Calculated properties

Calculations on tetragonal strontium zirconium oxide with MACE-MPA-0 (machine-learned potential) yield a volume of the conventional unit cell of 288.4 Å³ and a number of atoms in the cell of 20.

Calculations on LaRh5 in Imma, no. 74 with r²SCAN yield a volume of the conventional unit cell of 415.4 Å³ and a number of atoms in the cell of 24.

With r²SCAN, we obtain for BaAl2TiO6 in P4/mmm, no. 123 a volume of the conventional unit cell of 102.8 Å³ and a number of formula units Z of 1.

Calculations on Ba2MnCoO6 in P-3m1 with PET-OMat-S (machine-learned potential) yield a volume of the conventional unit cell of 140.1 Å³ and a number of formula units Z of 1.

With DFT-LDA, we obtain for BaCaMo2N2 in P-4m2, no. 115 a volume of the conventional unit cell of 108.7 Å³ and a number of formula units Z of 1.

Calculations on Ag2GeSSe2 in Cmc21 with r2SCAN+D3(BJ)-ATM yield a volume of the conventional unit cell of 576.4 Å³, a number of formula units Z of 4 and a volume per atom of 24.02 Å³.

With r2SCAN+rVV10, we obtain for 4H-indium(III) arsenide in P63mc, no. 186 a volume of the conventional unit cell (8 atoms) of 225.0 Å³.

With r²SCAN, we obtain for TlPu(CO3)2 in C2/c, no. 15 a volume of the conventional unit cell of 576.8 Å³ and a number of atoms in the cell of 40.

With GGA-PBEsol, we obtain for VWSi2 in Pmmm, no. 47 a volume of the conventional unit cell (Z = 1) of 53.93 Å³.

Calculations on Cd2Ti3O8 in C2/m, no. 12 with HSE yield a volume of the conventional unit cell (26 atoms) of 311.7 Å³.

Calculations on Ba2LaTi3O9 in Cmmm, no. 65 with r2SCAN+U yield a volume of the conventional unit cell of 378.0 Å³, a number of formula units Z of 2 and a volume per atom of 12.60 Å³.

Calculations on scandium niobate in Cmmm, no. 65 with GGA-PBEsol yield a volume of the conventional unit cell (12 atoms) of 143.4 Å³.

With r²SCAN, we obtain for Tl2HSI in P4mm, no. 99 a volume of the conventional unit cell of 150.1 Å³, a number of atoms in the cell of 5 and a volume per atom of 30.01 Å³.

Calculations on LaPdSi2 in Cmcm, no. 63 with r2SCAN+SOC yield a volume of the conventional unit cell (16 atoms) of 315.0 Å³.

With r²SCAN, we obtain for TlCrSe2 in R-3m, no. 166 a volume of the conventional unit cell (hexagonal axes, Z = 3) of 283.2 Å³.

With PET-OMat-S (machine-learned potential), we obtain for diantimony trioxide in P63mc, no. 186 a volume of the conventional unit cell of 283.9 Å³ and a number of formula units Z of 4.